Calculated properties

Q: What does r²SCAN shifted to the HSE06 gap give for monoclinic CuMg5O6 (C2/m, no. 12)?
A: The index of refraction at 34° to the a-axis for a wavelength of 589 nm is 1.70, the refractive index along the b axis at 589 nm is 1.79 and the refractive index n for 589 nm light polarised at 56° to the c axis is 1.80.

Task: estimate the r²SCAN+U result for Bi25FeO39 (P1).
Answer: shear modulus G 30.9 GPa, Young's modulus 76.6 GPa, Poisson's ratio ν 0.24, ρ 9.12 g cm⁻³, bulk modulus (K) 48.3 GPa and universal anisotropy factor AU 0.60

Task: estimate the r²SCAN+rVV10 with HSE06 band edges result for the RuAl(110)–HfO2(001) (tetragonal zirconia structure) interface.
Answer: φBn 1.87 eV

Task: estimate the r2SCAN result for orthorhombic LaNiRhY (Amm2, no. 38).
Answer: elastic stiffness constant C11 101 GPa, elastic stiffness constant C12 76.0 GPa, elastic stiffness constant C13 74.6 GPa, elastic stiffness constant C22 105 GPa, elastic stiffness constant C23 51.1 GPa and elastic stiffness constant C33 102 GPa

Q: What does PBEsol+D3(BJ) give for monoclinic CaH4Mg3N4 (P2, no. 3)?
A: The lowest zone-center optical phonon frequency (negative if imaginary) is 178.2 cm-1.

Q: What does r²SCAN+D3(BJ) give for NbI5 (P-1) (at 6 GPa)?
A: The directionally averaged hole effective mass (harmonic mean) is 0.355 m_e.

Task: estimate the r²SCAN+rVV10 result for R-3m NaHoS2(10-14) on Pa-3 PtP2(100).
Answer: work of separation 0.779 J m-2, minimum interfacial distance 2.23 angstrom and potential step due to the interface dipole -2.16 eV

Q: What does HSE06+BSE give for monoclinic FO2RbSe (P21/m, no. 11) (biaxially strained by +1.6% in the (001) plane)?
A: The binding energy E_bind of the lowest momentum-direct exciton is 2.788 eV and the lowest dipole-allowed exciton energy is 2.491 eV.

Task: estimate the mBEEF result for the (11-20) surface plane of trigonal potassium chromium disulfide (KCrS2) (P-3m1, no. 164) (5.4 Å thin film).
Answer: largest on-site spin moment 3.208 μB

Task: estimate the r2SCAN result for trigonal Ag3O (P-3m1, no. 164).
Answer: E_f 0.00 eV atom⁻¹

Task: estimate the r2SCAN result for tetragonal In2TaTi3 (P4/mmm, no. 123) (at 7.5 GPa).
Answer: N(E) within ~0.2 eV of EF 0.596 states/eV per atom

Q: What does r2SCAN give for Y3RuAl3Si2 (P-62m)?
A: The E_f is -0.81 eV atom⁻¹.

Q: What does r2SCAN give for monoclinic Ir2Sc5 (C2/c, no. 15)?
A: The imaginary part of the dielectric constant due to interband transitions at 3 eV is 13 and the imaginary part of the dielectric constant due to interband transitions at 5 eV is 9.4.

Task: estimate the PBEsol result for monoclinic BrCsF2Sn (Cm, no. 8) (uniaxial [010] strain of -0.75%).
Answer: lowest zone-center optical phonon frequency (negative if imaginary) 46.55 cm-1, ε∞ (isotropic average) 3.294 and long-wavelength index of refraction (isotropic average) 1.815

Q: What does r2SCAN give for orthorhombic Ag2AlZn (Imm2, no. 44)?
A: The unscreened Drude plasma frequency ħω_p is 7.62 eV, the lowest principal unscreened plasma frequency is 7.30 eV, the lowest volume plasmon energy Ep is 11.68 eV, the Q_LSP (−ε′/ε″) at 633 nm is 0.45, the percentage of solar radiation absorbed by an opaque slab is 29 % and the luminous transmittance of a 10 nm thick film is 17 %.

Q: What does HSE06 give for Rh2Cm5O12 (C2/m)?
A: The calculated minimum direct energy gap is 0.26 eV.

Task: estimate the r2SCAN result for Hf2Cr3Si (P63/mmc).
Answer: N(E) within ~0.4 eV of EF 0.867 states/eV per atom

Q: What does HSE06 give for RbLi2F3 (Immm)?
A: The calculated lowest direct band-gap energy E_dir is 9.476 eV, the directionally averaged hole effective mass (harmonic mean) is 2.209 m_e, the modulus of rigidity (Hill average) is 18.40 GPa, the Young's modulus (Voigt–Reuss–Hill average) is 48.98 GPa and the isotropic Poisson ratio (VRH) is 0.331.

Task: estimate the SOGGA result for cubic perovskite rubidium tantalate (remark: without LO-TO splitting).
Answer: highest optical phonon frequency at Γ 490 cm-1

Task: estimate the HSE06+D3 result for an ultrathin sheet of monoclinic thiodithiazyl dichloride (N2S3Cl2) (P21, no. 4) (number of layers: 3).
Answer: calculated lowest direct band-gap energy E_dir 2.579 eV and directionally averaged hole effective mass (harmonic mean) 1.997 m_e

Task: estimate the r2SCAN result for rhombohedral Hf3Pd4 (R-3, no. 148).
Answer: unscreened Drude plasma frequency ħω_p 2.95 eV, lowest principal unscreened plasma frequency 2.62 eV, lowest volume plasmon energy Ep 11.57 eV, Q_LSP (−ε′/ε″) at 633 nm 0.17, percentage of solar radiation absorbed by an opaque slab 45 % and luminous transmittance of a 10 nm thick film 36 %

Q: What does r²SCAN+rVV10 with HSE06 band edges give for substitutional F on the Te site in monoclinic Ag2CdSe2SiTe2 (C2, no. 5) (defect formation energy minimized over growth conditions)?
A: The formation energy E_f of the defect with charge +1 for a Fermi level at the top of the valence band is 0.70 eV, the formation energy E_f of the defect with charge 0 for a Fermi level at the top of the valence band is 2.01 eV and the formation energy E_f of the defect with charge -1 for a Fermi level at the top of the valence band is 3.47 eV.

Task: estimate the PBEsol result for tetragonal InScSr (P4/nmm, no. 129) (remark: without LO-TO splitting).
Answer: highest optical phonon frequency at Γ 190 cm-1

Task: estimate the r²SCAN+rVV10 result for orthorhombic bismuth oxyfluoride (BiOF) (Pnma, no. 62).
Answer: EFG tensor eigenvalue Vzz for Bi 39.0 ×10²¹ V/m², asymmetry parameter of the electric field gradient at Bi 0.84, Bi quadrupolar coupling constant CQ (absolute value) 398 MHz, highest NQR transition frequency for Bi 62.4 MHz, EFG tensor eigenvalue Vzz for O -4.08 ×10²¹ V/m² and asymmetry parameter of the electric field gradient at O 0.03